First-principles data

TiK4Se4 [No. 114] / DFT (PBE) / volume of the unit cell: 626.2 Å³ / number of formula units Z: 2
InRh5CoMo [No. 47] / DFT (PBEsol) / volume of the unit cell: 111.2 Å³ / number of formula units Z: 1 / volume per atom: 13.90 Å³
Zn3SnSe2Te2 [No. 38] / DFT (r2SCAN) / volume of the unit cell: 439.5 Å³ / number of atoms in the cell: 16
PdLi2Sb [No. 216] / hybrid DFT (HSE06) / volume of the unit cell (Z = 4): 253.0 Å³
ReOF2 [No. 12] / r2SCAN+rVV10 / volume of the unit cell (16 atoms): 217.6 Å³ / volume per atom: 13.60 Å³
YLa3K4S8 [No. 166] / r2SCAN+rVV10 / volume of the unit cell (hexagonal axes, Z = 3): 1339 Å³ / volume per atom: 27.89 Å³
Hg2Ti3Zr3 [No. 155] / PET-OMat-S (machine-learned potential) / volume of the unit cell (hexagonal axes): 476.4 Å³ / number of formula units Z: 3
Zr2SiC [No. 194] / DFT (r2SCAN) / volume of the unit cell (Z = 2): 129.8 Å³
Ir3Ru [No. 221] / hybrid DFT (HSE06) / volume of the unit cell: 55.37 Å³ / number of formula units Z: 1
Al3B2Sb5 [No. 44] / DFT (PBEsol) / volume of the unit cell: 483.2 Å³ / number of atoms in the cell: 20
TaZrGe2 [No. 71] / PET-MAD-S 1.6 (machine-learned potential) / volume of the unit cell (8 atoms): 142.9 Å³
InSbTe2 [No. 8] / DFT (r2SCAN) / volume of the unit cell: 272.0 Å³ / number of formula units Z: 2
GeTe3 [No. 25] / r2SCAN+rVV10 / volume of the unit cell: 120.2 Å³ / number of formula units Z: 1
potassium hexafluoroaurate(V) [No. 148] / r2SCAN+rVV10 / volume of the unit cell (hexagonal axes): 333.6 Å³ / number of atoms in the cell: 24 / volume per atom: 13.90 Å³
InGa2N3 [Cm] / PET-OMAD-S (machine-learned potential) / volume of the unit cell (24 atoms): 303.8 Å³
Mg3Ru2 [P4/mbm] / DFT (r2SCAN) / volume of the unit cell (10 atoms): 171.9 Å³ / volume per atom: 17.19 Å³
Ni3CaSb2 [No. 12] / PET-OMat-S (machine-learned potential) / volume of the unit cell (24 atoms): 454.0 Å³
fcc Ir [Fm-3m] / RPBE / volume of the unit cell: 58.88 Å³ / number of atoms in the cell: 4 / volume per atom: 14.72 Å³
oP10-chromium tetraboride / PET-OMat-S (machine-learned potential) / volume of the unit cell: 73.78 Å³ / number of atoms in the cell: 10
Bi2I5Cl [No. 8] / r2SCAN+rVV10 / volume of the unit cell: 669.0 Å³ / number of formula units Z: 2 / volume per atom: 41.81 Å³
Ni3Fe [No. 139] / DFT (r2SCAN) / volume of the unit cell (Z = 4): 173.5 Å³ / volume per atom: 10.84 Å³
PtPdS4O10 [No. 2] / rVV10 / volume of the unit cell: 235.6 Å³ / number of formula units Z: 1 / volume per atom: 14.72 Å³
ferberite (ferrous tungstate) / PET-OMat-S (machine-learned potential) / volume of the unit cell: 142.0 Å³ / number of formula units Z: 2
Hg2SeTe [No. 160] / DFT (LDA) / volume of the unit cell (hexagonal axes): 367.1 Å³ / number of formula units Z: 3
Co4ZrMg [No. 216] / MACE-MPA-0 (machine-learned potential) / volume of the unit cell (24 atoms): 326.7 Å³
scandium(III) chromate [No. 147] / DFT (r2SCAN) / volume of the unit cell: 343.1 Å³ / number of atoms in the cell: 34 / volume per atom: 10.09 Å³
CrWTa4 [No. 123] / DFT (r2SCAN) / volume of the unit cell (6 atoms): 99.60 Å³ / volume per atom: 16.60 Å³
hcp elemental cadmium [No. 194] / MACE-MPA-0 (machine-learned potential) / volume of the unit cell: 45.99 Å³ / number of atoms in the cell: 2
Re2MoSe4 [No. 1] / PET-OMat-S+D3(BJ) (machine-learned potential) / volume of the unit cell (Z = 2): 288.4 Å³
RhIrMoTa [No. 47] / HSE12 / volume of the unit cell: 59.74 Å³ / number of atoms in the cell: 4 / volume per atom: 14.94 Å³
Nb2CCl2 [No. 166] / optB86b-vdW / volume of the unit cell (hexagonal axes): 250.7 Å³ / number of atoms in the cell: 15
3R-niobium(IV) selenide / r2SCAN+D3(BJ) / volume of the unit cell (hexagonal axes): 198.3 Å³ / number of formula units Z: 3 / volume per atom: 22.03 Å³